r²SCAN+rVV10 run on PbSnSe2 (space group R3m), ultrathin sheet, 3-layer (remark: doubtful) finished: workfunction = 5.52 eV
DFT (r2SCAN) run on Mg5PtAu6 (space group Immm) finished: avg. Im ε_inter for λ from 800 to 2500 nm = 49
DFT (r2SCAN) run on o-MgB12C2 finished: E_form = -0.19 eV per atom
DFT (r2SCAN) run on C15 MgZn2(110) surface (space group Fd-3m) finished: specific surface energy = 1.00 J/m²
r²SCAN+rVV10 run on Nb9O21(AsO4) (space group I-4) finished: E_form = -2.77 eV per atom
r²SCAN+rVV10 run on shandite-type Ni3In2Se2 finished: modulus of rigidity = 37 GPa, Young's modulus = 98 GPa
DFT (r2SCAN) run on AgGaGeSiAs4 (space group I-4) finished: average volume per atom = 22.9 A^3/atom
DFT (r2SCAN) run on Ce2CoGe (space group P2_1/m) finished: E_form = -0.56 eV per atom
r²SCAN+U+rVV10 run on CoAl2Cl8 (space group C2/c) finished: Co root mean square displacement (1D RMSD) at 298 K = 0.147 angstrom, Al root mean square displacement (1D RMSD) at 298 K = 0.145 angstrom, Cl root mean square displacement (1D RMSD) at 298 K = 0.164 angstrom
r²SCAN+SOC run on TlSbP2S6 (space group P21), holes finished: Seebeck coefficient (1e+18 cm⁻³ doping, 300 K) = 655 uV/K, Seebeck coefficient (1e+19 cm⁻³ doping, 300 K) = 457 uV/K, Seebeck coefficient (1e+20 cm⁻³ doping, 300 K) = 267 uV/K, Seebeck coefficient (1e+21 cm⁻³ doping, 300 K) = 92 uV/K
r²SCAN+rVV10 run on Rb2NbSBr5 (space group I4mm) finished: average electron effective mass = 1.50 m0
DFT (r2SCAN) run on Ta3Nb4C2N5 (space group P3m1) finished: electronic density of states near the Fermi level (within about 0.4 eV) = 0.362 states/eV per atom
hybrid DFT (HSE06) run on 4H-zinc(II) sulfide(10-10) surface, ZnS termination above Zn2S2, from the bulk band edges finished: surface ionization potential (IP) = 6.81 eV [measured: ZnS (phase not stated): surface ionisation energy = 7.6 eV]
r²SCAN+rVV10 run on Y6Co2In (space group Immm) finished: magnetic moment per atom = 0.04 μB/atom
SG4 run on Cu3Bi (space group P63/mmc), on the lattice of Cu3Sn finished: electronic density of states near the Fermi level (within about 0.2 eV) = 0.267 states/eV per atom
DFT (r2SCAN) run on Pd6Cu2Ge (space group C2/m) finished: spectral reflectance R(λ) at 450 nm = 57 %, spectral reflectance R(λ) at 550 nm = 64 %, spectral reflectance R(λ) at 633 nm = 68 %, spectral reflectance R(λ) at 650 nm = 68 %
hybrid DFT (HSE06) run on Ba2BiScO6 (space group Fm-3m) finished: calculated minimum vertical gap between the valence and conduction bands = 3.49 eV
r²SCAN with HSE06 band edges run on tetragonal tungstic oxide (space group P4/ncc), V_{W} defect (remark: The perfect crystal gains by a distortion that a defect or a carrier set off in another calculation, so it is probably unstable at 0 K, and these numbers are for the undistorted form) finished: number of unpaired electrons (q = +2) = 0.00, number of unpaired electrons (q = 0) = 0.00, number of unpaired electrons (q = -1) = 1, number of unpaired electrons (q = -2) = 2, number of unpaired electrons (q = -6) = 0.00
HLE17 run on AlBNP (space group P3m1) finished: electronic density of states near the Fermi level (within about 0.4 eV) = 0.134 states/eV per atom
HSE06+SOC run on CdI2-type hafnium disulphide, p-type conduction finished: highest power factor normalised by the relaxation time at 300 K = 11 ×10¹⁰ W/(m K² s), highest power factor normalised by the relaxation time at 600 K = 29 ×10¹⁰ W/(m K² s), highest power factor normalised by the relaxation time at 900 K = 55 ×10¹⁰ W/(m K² s)
DFT (r2SCAN) run on TiTa3C4 (space group Pm-3m) finished: negative of the reaction energy with solid Cu = 0.00 eV per Cu atom, first-stage gravimetric Cu uptake capacity = 0.0 %
hybrid DFT (HSE06) run on cubic europium difluoride finished: spin magnetic moment of Eu = 6.82 μB
r²SCAN+U and HSE06 run on Sr2NbVO6 (space group C2/m) finished: frequency of the strongest IR mode = 561 1/cm, IIR of the strongest band = 1786 km/mol, sum of infrared (IR) band intensities = 14026 km/mol, max. polar LO freq. = 776 1/cm
r²SCAN+rVV10 run on BaLaSe2F (space group P4/nmm) finished: modulus of rigidity = 12.2 GPa, Young's modulus = 33.9 GPa, Poisson's ratio = 0.39, density = 5.36 g cm⁻³, B = 49.7 GPa, universal anisotropy index A^U = 9.4